{"compound": "ferroelectric LiNbO3", "space_group": "R3c", "method": "SevenNet-0 (machine-learned potential)", "volume of the conventional unit cell (hexagonal axes, Z = 6) [Å³]": 334.1}
{"compound": "PdRb2S6", "space_group": "P42/m, No. 84", "method": "r2SCAN+rVV10", "cell volume (18 atoms) [Å³]": 454.9}
{"compound": "Li4SiCS6", "space_group": "C2", "method": "PET-OMat-S+D3(BJ) (machine-learned potential)", "unit-cell volume [Å³]": 430.4, "number of formula units Z": 2, "volume per atom [Å³]": 17.93}
{"compound": "Ag16Cd7MoO32Si8", "space_group": "P1, No. 1", "method": "r2SCAN", "cell volume [Å³]": 860.8, "number of atoms in the cell": 64}
{"compound": "PdPtSi2", "space_group": "Pmc21, No. 26", "method": "PET-OMAD-S (machine-learned potential)", "unit cell volume (8 atoms) [Å³]": 117.6}
{"compound": "CoCs2O4Si", "space_group": "Cmc21, No. 36", "method": "r2SCAN+U", "volume of the unit cell (32 atoms) [Å³]": 594.2, "volume per atom [Å³]": 18.57}
{"compound": "HfNb2Sb", "space_group": "Cmcm, No. 63", "method": "PBEsol", "conventional cell volume [Å³]": 312.6, "number of atoms in the cell": 16}
{"compound": "Cu12In3Sn", "space_group": "P4/mmm, No. 123", "method": "r2SCAN", "cell volume V (16 atoms) [Å³]": 221.7, "volume per atom [Å³]": 13.86}
{"compound": "InO6TaTi", "space_group": "P42nm, No. 102", "method": "HSE06", "cell volume V [Å³]": 207.9, "number of atoms in the cell": 18}
{"compound": "MgSrAu2Zn2", "space_group": "P-3m1", "method": "SCAN+rVV10", "volume of the conventional unit cell (Z = 1) [Å³]": 121.8, "volume per atom [Å³]": 20.30}
{"compound": "In3As2Sb", "space_group": "P3m1", "method": "PBEsol", "volume of the unit cell (6 atoms) [Å³]": 182.1, "volume per atom [Å³]": 30.34}
{"compound": "NaRhSe2", "space_group": "R-3m", "method": "r2SCAN", "unit-cell volume (hexagonal axes) [Å³]": 243.5, "number of atoms in the cell": 12}
{"compound": "AlBa2BrO3", "space_group": "P4/nmm, No. 129", "method": "MACE-MPA-0+D3(BJ) (machine-learned potential)", "volume of the unit cell (14 atoms) [Å³]": 257.7, "volume per atom [Å³]": 18.41}
{"compound": "Ga3P2Sb", "space_group": "Cm", "method": "r2SCAN", "volume of the conventional unit cell [Å³]": 549.9, "number of atoms in the cell": 24, "volume per atom [Å³]": 22.91}
{"compound": "magnesium monosulfide", "space_group": "P3m1, No. 156", "method": "PBEsol", "volume of the unit cell (40 atoms) [Å³]": 901.1}
{"compound": "Ag2AlCu5", "space_group": "I4/mmm, No. 139", "method": "MACE-MPA-0 (machine-learned potential)", "unit-cell volume (Z = 2) [Å³]": 221.3}